With DFT-r2SCAN, we obtain for Ba3V4Ag3 [R3m] a ΔH_f of 0.32 eV/atom. Calculations on KCs2BP2 [I4/mmm, no. 139] with DFT-r2SCAN yield a computed lowest direct bandgap of 1.363 eV.